Simulation summary

[r²SCAN+rVV10] MnRhBi2 (P-3m1): D_calc = 10.71 g/cm³, cohesive energy = 3.77 eV atom⁻¹, N(EF) = 0.391 per eV per atom
[r2SCAN] sodium cobalt phosphide (Na2CoP) (P4/nmm): D_calc = 2.52 g/cm³, E_compound − E_competing phases = 73 meV per atom, cohesive energy = 2.92 eV atom⁻¹, N(EF) = 0.45 per eV per atom
[r2SCAN] ThEu2O4Se (P4/mmm): D_calc = 8.04 g/cm³, E_compound − E_competing phases = 38 meV per atom, cohesive energy = 6.30 eV atom⁻¹, N(EF) = 0.47 per eV per atom
[r2SCAN] intermetallic NiIrZnAl (R3m): D_calc = 11.26 g/cm³, E_compound − E_competing phases = 69 meV per atom, cohesive energy = 4.79 eV atom⁻¹, N(EF) = 0.38 per eV per atom
[r2SCAN] lithium calcium antimonide (LiCaSb) (P-62m): D_calc = 3.72 g/cm³, E_compound − E_competing phases = 8 meV per atom, cohesive energy = 3.17 eV atom⁻¹
[r²SCAN+rVV10] RuPo2 (F-43m): D_calc = 10.64 g/cm³, cohesive energy = 3.81 eV atom⁻¹, N(EF) = 0.868 per eV per atom
[r²SCAN+rVV10] cesium rhenium chloride (CsReCl4) (C2/c): D_calc = 4.51 g/cm³, cohesive energy = 3.56 eV atom⁻¹
[r2SCAN] hafnium copper hydride (Hf3CuH4) (P4/mmm): D_calc = 11.70 g/cm³, E_compound − E_competing phases = 28 meV per atom, cohesive energy = 4.47 eV atom⁻¹, N(EF) = 0.36 per eV per atom
[r2SCAN] intermetallic LiRh2Zn (Fm-3m): D_calc = 9.00 g/cm³, E_compound − E_competing phases = 117 meV per atom, cohesive energy = 3.69 eV atom⁻¹, N(EF) = 0.96 per eV per atom
[r2SCAN] intermetallic Yb2Sn (P63/mmc): D_calc = 9.19 g/cm³, E_compound − E_competing phases = -55 meV per atom, cohesive energy = 3.17 eV atom⁻¹, N(EF) = 0.73 per eV per atom
[r2SCAN] Al2BaGe2O8 (P-31c): D_calc = 4.61 g/cm³, E_compound − E_competing phases = 18 meV per atom, cohesive energy = 5.73 eV atom⁻¹
[r2SCAN] intermetallic LuTi2Ga4 (I4/mmm): D_calc = 7.54 g/cm³, E_compound − E_competing phases = -9 meV per atom, cohesive energy = 4.15 eV atom⁻¹, N(EF) = 0.50 per eV per atom
[r²SCAN+rVV10] strontium tin telluride (Sr19Sn5Te24) (Pm): D_calc = 5.07 g/cm³, E_compound − E_competing phases = 19 meV per atom, cohesive energy = 4.04 eV atom⁻¹
[r²SCAN+rVV10] CsMgFeS3 (Ama2): D_calc = 3.16 g/cm³, E_compound − E_competing phases = 181 meV per atom, cohesive energy = 3.91 eV atom⁻¹
[r²SCAN+rVV10] thallium platinum sulfide (TlPt2S3) (P-3m1): D_calc = 8.98 g/cm³, E_compound − E_competing phases = -34 meV per atom, cohesive energy = 4.50 eV atom⁻¹
[PBE] KMnO2 (I-42d): D_calc = 3.34 g/cm³, E_compound − E_competing phases = 94 meV per atom, cohesive energy = 4.35 eV atom⁻¹, N(EF) = 0.18 per eV per atom
[r2SCAN] AgSbKr2Cl6 (Fm-3m): D_calc = 3.65 g/cm³, cohesive energy = 1.89 eV atom⁻¹
[r²SCAN+rVV10] La2NCl3 (P42/mcm): D_calc = 4.56 g/cm³, E_compound − E_competing phases = 100 meV per atom, cohesive energy = 5.38 eV atom⁻¹
[r²SCAN+rVV10] lanthanum telluride (La4Te3) (I-43d): D_calc = 7.06 g/cm³, E_compound − E_competing phases = 31 meV per atom, cohesive energy = 5.04 eV atom⁻¹, N(EF) = 0.33 per eV per atom
[r²SCAN+rVV10] Cd2P3Cl (C2/c): D_calc = 4.40 g/cm³, E_compound − E_competing phases = -8 meV per atom, cohesive energy = 2.93 eV atom⁻¹
[r²SCAN+rVV10] lithium gallium iodide (LiGaI4) (P21/c): D_calc = 4.50 g/cm³, E_compound − E_competing phases = -28 meV per atom, cohesive energy = 2.59 eV atom⁻¹
[r²SCAN+U+rVV10] calcite-type CrBO3: D_calc = 4.27 g/cm³, E_compound − E_competing phases = -52 meV per atom
[r2SCAN] simmonsite (AlLiNa2F6): D_calc = 3.11 g/cm³, E_compound − E_competing phases = 0 meV per atom, cohesive energy = 4.70 eV atom⁻¹
[r2SCAN] K4FeCrS4 (I222): D_calc = 2.52 g/cm³, E_compound − E_competing phases = 13 meV per atom, cohesive energy = 3.50 eV atom⁻¹
[r²SCAN+D4] WAs2Te2 (P3m1): D_calc = 7.48 g/cm³, E_compound − E_competing phases = 25 meV per atom
[r2SCAN] Cd2Rb3Br2F5 (I4/mmm): D_calc = 4.69 g/cm³, E_compound − E_competing phases = 4 meV per atom, cohesive energy = 3.36 eV atom⁻¹
[r2SCAN] sodium titanium osmium oxide (Na4Ti3OsO12) (R3c), nonmagnetic calculation: D_calc = 4.64 g/cm³, cohesive energy = 5.37 eV atom⁻¹
[r²SCAN+rVV10] β-Nb2N: D_calc = 8.26 g/cm³, E_compound − E_competing phases = -151 meV per atom, cohesive energy = 7.22 eV atom⁻¹, N(EF) = 0.37 per eV per atom; vs expt.: Nb2N (phase not stated): density 8.08 g/cm³
[r2SCAN] cesium palladium fluoride (Cs3PdF5) (Pnma): D_calc = 4.45 g/cm³, E_compound − E_competing phases = 12 meV per atom, cohesive energy = 3.65 eV atom⁻¹
[r2SCAN] Ba3CaMoO7 (P2/m): D_calc = 5.71 g/cm³, E_compound − E_competing phases = -1 meV per atom, cohesive energy = 5.73 eV atom⁻¹
[r2SCAN] Hg2O (P21/c): D_calc = 11.33 g/cm³, cohesive energy = 1.50 eV atom⁻¹
[r2SCAN] Fe9Co7 (Pm-3m): D_calc = 8.30 g/cm³, E_compound − E_competing phases = -5 meV per atom, cohesive energy = 4.90 eV atom⁻¹, N(EF) = 0.21 per eV per atom